Simulation summary

DFT (r2SCAN) run on (111)-oriented TiNbOs surface in Cmcm finished: surface formation energy = 3.0 J m⁻²
DFT (r2SCAN) run on KCuWS4 in I-4, (110) surface finished: surface formation energy = 0.2 J m⁻²
DFT (r2SCAN) run on FeGe in C2/m, (31-1) surface finished: surface formation energy = 1.4 J m⁻²
DFT (r2SCAN) run on (10-10)-oriented YZnGa surface in P63/mmc, terminated by a half layer of Y over ZnGa finished: surface formation energy = 1.7 J m⁻²
DFT (r2SCAN) run on (111)-oriented Fe2TiGa surface in Fm-3m finished: surface formation energy = 1.9 J m⁻²
PET-OMAD-S (machine-learned potential) run on (11-20)-oriented AgCu3Al2 surface in P3m1, film 8.2 angstroms in thickness finished: surface formation energy = 1.3 J m⁻²
DFT (PBEsol) run on NbVRu2 in P4/mmm, (110) surface, 6.2 Å film finished: surface formation energy = 2.9 J m⁻²
DFT (r2SCAN) run on (101)-oriented Cd2GeP4 surface in Pnma, terminated by 2 Cd over P finished: surface formation energy = 0.6 J m⁻²
DFT (r2SCAN) run on (010)-oriented LiAuS surface in Fddd, terminated by S over a half layer of Li and 2 Au finished: surface formation energy = 0.5 J m⁻²
r²SCAN+U run on (100)-oriented spinel ZnGa2O4 surface (remark: may be polar) finished: surface formation energy = 1.9 J m⁻²
r²SCAN+rVV10 run on (11-23)-oriented NOF3 surface in R3m finished: surface formation energy = 0.1 J m⁻²
DFT (r2SCAN) run on (100)-oriented Mg2InGa4 surface in I4/mmm finished: surface formation energy = 0.8 J m⁻²
DFT (LDA) run on BaCaN4 in C2/m, (112) surface finished: surface formation energy = 0.7 J m⁻²
DFT (r2SCAN) run on (100)-oriented V2Fe4ZnSi surface in P4/mmm finished: surface formation energy = 2.3 J m⁻²
DFT (r2SCAN) run on Ba2CaB6O12 in R-3c, (10-14) surface, ending in O (out of BaO) over Ba (out of BaO) and B finished: surface formation energy = 0.6 J m⁻²
DFT (r2SCAN) run on (10-12)-oriented SrMg5P4 surface in P-3m1, terminated by Mg over Mg and P finished: surface formation energy = 0.6 J m⁻²
DFT (r2SCAN) run on hexagonal Cr5Si3 in P63/mcm, (11-22) surface finished: surface formation energy = 2.1 J m⁻²
MS-B86bl run on (001)-oriented Sc3SeS2 surface in Immm, film 5.6 angstroms in thickness (remark: doubtful: it includes the strain energy of another functional's geometry) finished: surface formation energy = 1.1 J m⁻²
DFT (r2SCAN) run on (101)-oriented L10 CoNi surface, terminated by CoNi over CoNi finished: surface formation energy = 2.3 J m⁻²
DFT (r2SCAN) run on CaIr2ZnSi in P4/nmm, (112) surface, ending in Si over Ir finished: surface formation energy = 1.5 J m⁻²
hybrid DFT (HSE06) run on (11-20)-oriented ordered Cs0.5K0.5NaTe surface in P-3m1, film 10.7 angstroms in thickness finished: surface formation energy = 0.3 J m⁻²
DFT (r2SCAN) run on (310)-oriented Sc5P4Se surface in I4/m finished: surface formation energy = 0.8 J m⁻²
DFT (r2SCAN) run on (111)-oriented BaSe3 surface in P-421m finished: surface formation energy = 0.3 J m⁻²
DFT (r2SCAN) run on MnFeAl12 in Amm2, (011) surface finished: surface formation energy = 1.4 J m⁻²